DFT results

compound  space group  theory  conventional cell volume [Å³]  number of formula units Z
InTe  I4/mcm  PET-OMAD-S (machine-learned potential)  489.1  8